DFT results

With r2SCAN with HSE06 band edges, we obtain for O vacancy in FrSc(SeO4)2 (P-3) (site 2d at 1/3 2/3 0.13) (remark: further charges may be stable) a zero-phonon energy for electron capture at a centre of charge +1 of 4.72 eV, a Franck–Condon shift for electron capture at charge +1 of 1.52 eV, a mean phonon energy Eph for capture of an electron by the +1 charge state of 56 meV, a classical barrier for electron capture by multiphonon emission at a center of charge +1 of 1.68 eV, a peak photon energy emitted if electron capture by the +1 charge state is radiative of 3.20 eV and an emission FWHM at 300 K for electron capture in charge state +1 of 0.77 eV. With HSE06 hybrid DFT, we obtain for a Cu_{i} center in cubic diamond (carbon) a zero-phonon line energy E_ZPL for capture of a hole by the defect with charge 0 of 3.35 eV, a Franck–Condon shift for hole capture at charge 0 of 0.42 eV, a mean energy of the phonons coupled to hole capture by a centre of charge 0 of 81 meV, a classical barrier for nonradiative hole capture in charge state 0 of 5.19 eV, a vertical emission energy for radiative hole capture by the 0 state of 2.94 eV and a PL band width W(300 K) for hole capture by the 0 state of 0.45 eV. Calculations on a V_{O} center in CaBi4O9 (P2/c) (site 2f at 0.5 0.43 0.25) with r2SCAN with HSE06 band edges (remark: further charges may be stable; From another starting structure this defect rearranged the whole cell, so a lower form exists, its energies are upper limits, and its levels may be wrong) yield a zero-phonon line energy E_ZPL for capture of a hole by the defect with charge -1 of 1.56 eV, a Franck–Condon shift for hole capture at charge -1 of 0.72 eV, a mean energy of the phonons coupled to hole capture by a centre of charge -1 of 51 meV, a lower bound on the electron–phonon coupling strength (Huang–Rhys S) for hole capture at defect charge -1 of 14.0, a classical barrier for nonradiative hole capture in charge state -1 of 0.25 eV and a vertical emission energy for radiative hole capture by the -1 state of 0.84 eV. With r2SCAN with HSE06 band edges, we obtain for a K_{Si} center in 3C-silicon carbide (F-43m) a zero-phonon line energy E_ZPL for capture of a hole by the defect with charge 0 of 1.53 eV.